Task: estimate the r²SCAN+U result for Ca2MoO4 in Pbca.
Answer: stiffness coefficient c$_{11}$ 191 GPa, stiffness coefficient c$_{12}$ 133 GPa, stiffness coefficient c$_{13}$ 99.7 GPa, stiffness coefficient c$_{22}$ 204 GPa, stiffness coefficient c$_{23}$ 100 GPa and stiffness coefficient c$_{33}$ 221 GPa

Q: What does DFT-r2SCAN give for Pd2NiSn in P4/mmm?
A: The stiffness coefficient c$_{11}$ is 234 GPa, the stiffness coefficient c$_{12}$ is 147 GPa, the stiffness coefficient c$_{13}$ is 134 GPa, the stiffness coefficient c$_{33}$ is 248 GPa, the stiffness coefficient c$_{44}$ is 78.8 GPa and the stiffness coefficient c$_{66}$ is 92.2 GPa.

Task: estimate the DFT-r2SCAN result for hexagonal Ga$_2$S$_3$ in P6$_1$.
Answer: stiffness coefficient c$_{11}$ 62.9 GPa, stiffness coefficient c$_{12}$ 18.4 GPa, stiffness coefficient c$_{13}$ 18.8 GPa, stiffness coefficient c$_{33}$ 111 GPa and stiffness coefficient c$_{44}$ 26.8 GPa

Task: estimate the DFT-r2SCAN result for the calcium bismuth vanadium oxide CaBi$_6$V$_4$O$_{20}$ in P-1.
Answer: stiffness coefficient c$_{11}$ 117 GPa, stiffness coefficient c$_{12}$ 14.7 GPa, stiffness coefficient c$_{13}$ 35.6 GPa, stiffness coefficient c$_{22}$ 109 GPa, stiffness coefficient c$_{23}$ 41.8 GPa and stiffness coefficient c$_{33}$ 72.5 GPa

Task: estimate the DFT-r2SCAN result for the Ca-Mg-Pt compound CaMg$_2$Pt$_2$ in P4/mbm.
Answer: stiffness coefficient c$_{11}$ 143 GPa, stiffness coefficient c$_{12}$ 100 GPa, stiffness coefficient c$_{13}$ 42.2 GPa, stiffness coefficient c$_{33}$ 221 GPa, stiffness coefficient c$_{44}$ 32.1 GPa and stiffness coefficient c$_{66}$ 37.2 GPa

Q: What does DFT-r2SCAN give for AsFe$_2$Sb$_3$ in Pm?
A: The stiffness coefficient c$_{46}$ is 0.8 GPa.

Q: What does DFT-r2SCAN give for the tin phosphide Sn$_2$P in Cmcm?
A: The stiffness coefficient c$_{44}$ is 22.6 GPa, the stiffness coefficient c$_{55}$ is 21.6 GPa and the stiffness coefficient c$_{66}$ is 44.4 GPa.

Q: What does DFT-r2SCAN give for the palladium copper germanide PdCuGe in C2/m?
A: The stiffness coefficient c$_{46}$ is -9.7 GPa.

Q: What does DFT-r2SCAN give for O$_7$P$_2$Si in P6$_3$/m?
A: The stiffness coefficient c$_{11}$ is 182 GPa, the stiffness coefficient c$_{12}$ is -5.4 GPa, the stiffness coefficient c$_{13}$ is 54.1 GPa, the stiffness coefficient c$_{33}$ is 371 GPa and the stiffness coefficient c$_{44}$ is 48.4 GPa.

Q: What does DFT-r2SCAN give for AgB$_3$BaS$_6$ in Cc?
A: The stiffness coefficient c$_{46}$ is 2.5 GPa.

Task: estimate the DFT-r2SCAN result for the Zr-Pd-Zn compound Zr$_2$PdZn$_6$ in P-3m1.
Answer: stiffness coefficient c$_{11}$ 179 GPa, stiffness coefficient c$_{12}$ 73.3 GPa, stiffness coefficient c$_{13}$ 102 GPa, stiffness coefficient c$_{33}$ 151 GPa, stiffness coefficient c$_{44}$ 43.0 GPa and stiffness coefficient c$_{14}$ 25.5 GPa

Q: What does DFT-r2SCAN give for the Y-Pd-Ag-Ga compound Y$_2$PdAgGa$_4$ in Amm2?
A: The stiffness coefficient c$_{44}$ is 42.2 GPa, the stiffness coefficient c$_{55}$ is 63.7 GPa and the stiffness coefficient c$_{66}$ is 76.4 GPa.

Q: What does DFT-r2SCAN give for InAl2P3 in Cc?
A: The stiffness coefficient c$_{11}$ is 152 GPa, the stiffness coefficient c$_{12}$ is 53.2 GPa, the stiffness coefficient c$_{13}$ is 43.4 GPa, the stiffness coefficient c$_{22}$ is 153 GPa, the stiffness coefficient c$_{23}$ is 43.5 GPa and the stiffness coefficient c$_{33}$ is 161 GPa.

Q: What does r²SCAN+U give for the yttrium cobalt iron oxide YCoFeO$_5$ in P2$_1$/c?
A: The stiffness coefficient c$_{11}$ is 355 GPa, the stiffness coefficient c$_{12}$ is 133 GPa, the stiffness coefficient c$_{13}$ is 121 GPa, the stiffness coefficient c$_{22}$ is 228 GPa, the stiffness coefficient c$_{23}$ is 125 GPa and the stiffness coefficient c$_{33}$ is 366 GPa.

Q: What does r²SCAN+U give for the gadolinium vanadium oxide Gd$_5$V$_2$O$_{12}$ in C2?
A: The stiffness coefficient c$_{11}$ is 293 GPa, the stiffness coefficient c$_{12}$ is 105 GPa, the stiffness coefficient c$_{13}$ is 119 GPa, the stiffness coefficient c$_{22}$ is 245 GPa, the stiffness coefficient c$_{23}$ is 85.4 GPa and the stiffness coefficient c$_{33}$ is 245 GPa.

Task: estimate the r²SCAN+rVV10 result for the mercury zinc telluride HgZnTe$_2$ in Cm.
Answer: stiffness coefficient c$_{11}$ 81.4 GPa, stiffness coefficient c$_{12}$ 27.6 GPa, stiffness coefficient c$_{13}$ 33.6 GPa, stiffness coefficient c$_{22}$ 75.0 GPa, stiffness coefficient c$_{23}$ 37.8 GPa and stiffness coefficient c$_{33}$ 72.6 GPa

Task: estimate the DFT-r2SCAN result for AsFRuSr in P4/nmm.
Answer: stiffness coefficient c$_{11}$ 159 GPa, stiffness coefficient c$_{12}$ 66.8 GPa, stiffness coefficient c$_{13}$ 57.5 GPa, stiffness coefficient c$_{33}$ 97.4 GPa, stiffness coefficient c$_{44}$ 43.8 GPa and stiffness coefficient c$_{66}$ 67.6 GPa

Task: estimate the DFT-r2SCAN result for the Ni-Zn-Al compound Ni$_6$Zn$_5$Al in P2/m.
Answer: stiffness coefficient c$_{44}$ 96.7 GPa, stiffness coefficient c$_{55}$ 42.3 GPa, stiffness coefficient c$_{66}$ 106 GPa, stiffness coefficient c$_{15}$ -30.9 GPa, stiffness coefficient c$_{25}$ 29.0 GPa and stiffness coefficient c$_{35}$ -1.3 GPa

Task: estimate the r²SCAN+rVV10 and r²SCAN result for the tin arsenide Sn$_3$As$_4$ in P-43m.
Answer: stiffness coefficient c$_{11}$ 68.2 GPa, stiffness coefficient c$_{12}$ 33.3 GPa and stiffness coefficient c$_{44}$ 34.3 GPa

Q: What does DFT-r2SCAN give for the Mg-Hf-Zn-Sn compound MgHfZnSn in Pmmm?
A: The stiffness coefficient c$_{11}$ is 167 GPa, the stiffness coefficient c$_{12}$ is 71.3 GPa, the stiffness coefficient c$_{13}$ is 53.9 GPa, the stiffness coefficient c$_{22}$ is 156 GPa, the stiffness coefficient c$_{23}$ is 40.6 GPa and the stiffness coefficient c$_{33}$ is 147 GPa.

Task: estimate the DFT-r2SCAN result for filled skutterudite Os$_4$P$_{12}$Y.
Answer: stiffness coefficient c$_{11}$ 342 GPa, stiffness coefficient c$_{12}$ 111 GPa and stiffness coefficient c$_{44}$ 117 GPa

Task: estimate the DFT-r2SCAN result for the Ni-Cu compound NiCu$_3$ in P2/m (remark: elastically unstable).
Answer: stiffness coefficient c$_{44}$ 79.1 GPa, stiffness coefficient c$_{55}$ 52.7 GPa, stiffness coefficient c$_{66}$ 26.4 GPa, stiffness coefficient c$_{15}$ -0.4 GPa, stiffness coefficient c$_{25}$ -61.2 GPa and stiffness coefficient c$_{35}$ 55.7 GPa

Task: estimate the DFT-r2SCAN result for Y5Ag2 in C2/c.
Answer: stiffness coefficient c$_{46}$ 1.9 GPa

Task: estimate the DFT-r2SCAN result for Y(CH$_3$ON)$_2$(HCO$_2$)$_3$ in C2.
Answer: stiffness coefficient c$_{44}$ 13.1 GPa, stiffness coefficient c$_{55}$ 11.3 GPa, stiffness coefficient c$_{66}$ 23.0 GPa, stiffness coefficient c$_{15}$ 1.0 GPa, stiffness coefficient c$_{25}$ -0.8 GPa and stiffness coefficient c$_{35}$ -2.1 GPa

Q: What does DFT-r2SCAN give for the Sc-Pd-Cu-Ga compound Sc$_2$PdCuGa$_4$ in Amm2?
A: The stiffness coefficient c$_{11}$ is 170 GPa, the stiffness coefficient c$_{12}$ is 97.2 GPa, the stiffness coefficient c$_{13}$ is 65.7 GPa, the stiffness coefficient c$_{22}$ is 202 GPa, the stiffness coefficient c$_{23}$ is 57.5 GPa and the stiffness coefficient c$_{33}$ is 207 GPa.

Q: What does DFT-r2SCAN give for the manganese germanide Mn$_{11}$Ge$_8$ in Pnma?
A: The stiffness coefficient c$_{44}$ is 49.7 GPa, the stiffness coefficient c$_{55}$ is 61.2 GPa and the stiffness coefficient c$_{66}$ is 51.0 GPa.

Q: What does DFT-r2SCAN give for the Mo-Fe-Pt compound Mo$_2$FePt in P4/mmm?
A: The stiffness coefficient c$_{11}$ is 483 GPa, the stiffness coefficient c$_{12}$ is 83.4 GPa, the stiffness coefficient c$_{13}$ is 177 GPa, the stiffness coefficient c$_{33}$ is 329 GPa, the stiffness coefficient c$_{44}$ is 168 GPa and the stiffness coefficient c$_{66}$ is 59.1 GPa.

Task: estimate the DFT-r2SCAN result for Ge$_2$Mg$_6$Si in Immm.
Answer: stiffness coefficient c$_{11}$ 123 GPa, stiffness coefficient c$_{12}$ 22.1 GPa, stiffness coefficient c$_{13}$ 24.8 GPa, stiffness coefficient c$_{22}$ 126 GPa, stiffness coefficient c$_{23}$ 22.1 GPa and stiffness coefficient c$_{33}$ 123 GPa

Q: What does r²SCAN+rVV10 give for the silver telluride AgTe$_5$ in Cmcm?
A: The stiffness coefficient c$_{11}$ is 128 GPa, the stiffness coefficient c$_{12}$ is 24.7 GPa, the stiffness coefficient c$_{13}$ is 30.5 GPa, the stiffness coefficient c$_{22}$ is 74.6 GPa, the stiffness coefficient c$_{23}$ is 51.4 GPa and the stiffness coefficient c$_{33}$ is 59.6 GPa.

Task: estimate the DFT-r2SCAN result for Sm3FeGaS7 in P63.
Answer: stiffness coefficient c$_{11}$ 105 GPa, stiffness coefficient c$_{12}$ 42.7 GPa, stiffness coefficient c$_{13}$ 48.3 GPa, stiffness coefficient c$_{33}$ 93.5 GPa and stiffness coefficient c$_{44}$ 35.5 GPa

Q: What does DFT-r2SCAN give for the strontium silver titanium fluoride SrAg$_2$TiF$_8$ in P2/m?
A: The stiffness coefficient c$_{44}$ is 13.5 GPa, the stiffness coefficient c$_{55}$ is 14.2 GPa, the stiffness coefficient c$_{66}$ is 18.3 GPa, the stiffness coefficient c$_{15}$ is -8.2 GPa, the stiffness coefficient c$_{25}$ is -3.9 GPa and the stiffness coefficient c$_{35}$ is -11.6 GPa.

Task: estimate the DFT-r2SCAN result for the Hf-Ta-Rh compound Hf$_3$TaRh$_2$ in P4/mmm.
Answer: stiffness coefficient c$_{11}$ 236 GPa, stiffness coefficient c$_{12}$ 177 GPa, stiffness coefficient c$_{13}$ 130 GPa, stiffness coefficient c$_{33}$ 241 GPa, stiffness coefficient c$_{44}$ 70.4 GPa and stiffness coefficient c$_{66}$ 75.4 GPa